Computed values

With DFT (r2SCAN), we obtain for full-Heusler YPd2Sb a highest mode slope of 2.9 cm-1/GPa, a highest mode Gruneisen parameter of 2.10, a least Gruneisen parameter of modes from 50 cm-1 of 2.1 and a bulk modulus of 115 GPa.
Calculations on the (0001) surface plane of rhombohedral Hf5 Hg4 N4 in R-3m, No. 166 with DFT (r2SCAN) (remark: on (0001), next to Hg) yield a barrier to splitting gaseous H2 in r2SCAN of 2 eV, an energy of H2's fragments side by side in r2SCAN of 1.50 eV and a transition-state energy for splitting H2 in r2SCAN of 2.00 eV.
Calculations on tetragonal Fe1 Ge1 Hf1 in I4/mmm, No. 139 with r2SCAN+SOC yield an orbital moments (spins along c, Hf) of 0.001 μB and an orbital moments (spins along a, Fe) of 0.083 μB.
Calculations on monoclinic As1 Ca2 N1 Zn1 in P21/m, No. 11 with r2SCAN shifted to the HSE06 gap yield a calculated onset above band gap of 0.41 eV, an onset of direct absorption at 10 per μm of 2.78 eV, a direct absorption at 589 nm of 1.6 per μm and an efficiency of an ideal solar cell 0.5 μm thick by direct absorption of 19.0 %.